First-principles data

Crystal; Space group; Functional; Remark; Result
P4/nmm PbClF (001) on top of F-43m GaAs (110), lattice match 2; -; r²SCAN+rVV10; -; "work of separation 0.192 J/m²; shortest distance across 3.50 Å; interface dipole 0.0370 eV"
rhombohedral SnPb4Ge5; R3m; PET-MAD-S 1.6 (machine-learned potential); -; bulk modulus 46 GPa
Cu2CdSiSeTe3; Cm; SevenNet-l3i5 (machine-learned potential); without LO-TO splitting; top optical phonon 343 cm-1
Fe2Ga2Ge; P-3m1; SevenNet-0 (machine-learned potential); not the ground state; energy of formation -0.21 eV/atom